Q: What does r²SCAN give for Ti₄VN₄ (space group I4/m)?
A: The surface energy of the most stable facet and termination in the N-rich limit is 1.66 J m-2 and the work function of the most stable termination of the lowest-energy surface in the N-rich limit is 2.99 eV.

Task: estimate the r²SCAN+rVV10 result for Ba2PdSb2 (space group C2/m).
Answer: bare plasma frequency ω_pl 1.97 eV, RMS Fermi velocity 3.23 ×10⁵ m/s, bulk resistivity × electron mean free path 46.8 ×10⁻¹⁶ Ω m², ω_p,min 0.94 eV, ω_p,max 2.99 eV and ρλ product along the best axis 24.2 ×10⁻¹⁶ Ω m²

Q: What does r²SCAN with spin–orbit coupling give for cubic Ca₂Sn (space group Fm3̄m) (remark: The undoped crystal's own electrons and holes change the coefficient by 10 μV/K or more up to 10¹⁸ per cm³ at 600 K and up to 10²⁰ at 900 K, and the second set's often at heavier doping and lower temperature too. Those values, of which some even have their sign reversed, hang on the gap, and on giving electrons and holes the same relaxation time. r2SCAN usually makes a gap too narrow. HSE06 gives these bands a gap of 0.93 eV)?
A: The intrinsic Seebeck coefficient at 600 K with DOS scattering is -665 uV/K and the intrinsic Seebeck coefficient at 900 K with DOS scattering is -443 uV/K.

Q: What does revPBE give for delta-MoN (space group P6₃mc)?
A: The C33 is 703 GPa, the C44 is 240 GPa and the C66 is 170 GPa.